| Compound | Symmetry | Method | Result |
|---|---|---|---|
| F$_3$Nb$_2$O$_2$ | C2/c | r2SCAN meta-GGA | C$_{46}$ -38.5 GPa |
| Au$_2$BeGeO$_4$ | I$\bar{4}$ | TASK | calculated band gap E$_g$ 0.0 eV |